Calculated properties

Within r2SCAN+U, YFeF6 (Fm-3m) is found to have a net moment per formula unit of 0.00 μB.

Y₃InO (I4/mmm) was studied in r2SCAN meta-GGA, where its magnetic moment equals 0.71 μB per formula unit.

Ba₂Fe₂Zn₂GeAs₃ (Pm) was studied in r2SCAN meta-GGA, where its magnetic moment equals 0.00 μB per formula unit.

Within DFT (PBEsol), Fe3Pt2Pd (P4/mmm) (remark: another spin order may be lower) is found to have a magnetic moment of 9.69 μB/formula unit.